1. YbB6 (space group Pm-3m): rVV10 net magnetic moment 0.00 μB/formula unit